crystal  space group  case  method  remark  result  experiment
CoAsO$_{4}$  I4$_{1}$md, #109  -  r2SCAN+U  -  frequency of the highest polar LO mode 846 cm⁻¹  -
BiCu$_{6}$O$_{8}$  Fm$\bar{3}$m, #225  -  r²SCAN  -  first-order pressure coefficient of the electronic gap -2.9 meV/GPa; calculated volumetric deformation potential of the energy gap 0.41 eV; calculated V(∂E$_{g}$^dir/∂V) 2.32 eV; logarithmic volume derivative of the magnetic moment 0.35; bulk modulus 139 GPa  -
Fe(110) on wurtzite-type BeO(10$\bar{1}$0)  -  -  r2SCAN+rVV10  this method failed a lab check: a work of adhesion's change between two substrates  ideal work of separation (W$_{sep}$) 1.21 J/m2; W$_{adh}$ (upper limit 2 × metal surface energy) 1.21 J/m2; contact angle (CA) 125 °  Fe on BeO: work of adhesion 0.97 J/m² (liquid metal, in He, sessile drop contact angle)
CS$_{2}$  Pa$\bar{3}$, #205  (001) in-plane biaxial strain of -1.6%  HSE06+D3  -  calculated lowest direct bandgap 4.420 eV; energy relative to the unstrained structure 0.414 meV atom⁻¹; average of the two in-plane principal stresses (tension taken as positive) 0.004 GPa  -
LaScAl4  Pmma  -  LDA  doubtful: it includes the strain energy of another functional's geometry  enthalpy of formation -0.47 eV per atom  -
Li5Nb6O18  P1  -  HSE06  -  largest unsigned sphere-projected magnetic moment among oxygen sites 0.76 μ_B  -
MnIn$_{2}$Zr$_{2}$S$_{6}$  C2/m, #12  -  r2SCAN shifted to the HSE06 gap  -  calculated absorption threshold measured from the band-gap energy 0.80 eV; direct absorption edge (α = 10 μm⁻¹) 2.13 eV; absorption coefficient at 589 nm from direct transitions 9.4 per μm; ideal solar conversion efficiency of a 0.5 micron thick PV cell without phonon-assisted absorption 12.5 %  -
ZrGeTe4  Cmc21  -  r2SCAN+rVV10  -  Zr phonon band center 169 cm⁻¹; Ge phonon band center 160 cm⁻¹; Te phonon band center 105 cm⁻¹  -